First-principles data

Crystal, Symmetry, Theory, Result
LiCN, Pnma, PBEsol, volume of the unit cell 208.7 Å³; number of formula units Z 4
CdFe2OCl6, R-3, r²SCAN+U, unit cell volume (hexagonal axes) 857.4 Å³; number of formula units Z 3; volume per atom 28.58 Å³
spinel Yb2CdS4, -, PBEsol, volume of the unit cell 1334 Å³; number of atoms in the cell 56
Sn3Hg2PbS6, P-31m, vdW-DF3-opt2, cell volume (Z = 1) 287.5 Å³
InAl2PAs2, P3m1, LDA, volume of the unit cell 138.5 Å³; number of atoms in the cell 6; volume per atom 23.08 Å³
C10H6N2O2, P-1, r²SCAN+rVV10, volume of the conventional unit cell (40 atoms) 413.6 Å³
Yb-123 (Ba2YbCu3O7), -, r2SCAN, unit cell volume 170.4 Å³; number of formula units Z 1
Li4NpO5, I4/m, r2SCAN, cell volume V (20 atoms) 195.6 Å³
K2MnAs, P4/nmm, r2SCAN, cell volume V 314.2 Å³; number of formula units Z 2
Sn2CSi5, Cmm2, PBE, cell volume V (Z = 2) 332.3 Å³
TiW5Al2, P-4m2, r2SCAN, unit cell volume 123.3 Å³; number of atoms in the cell 8
Nb3In, P4/mmm, PBEsol, volume of the unit cell (Z = 1) 73.37 Å³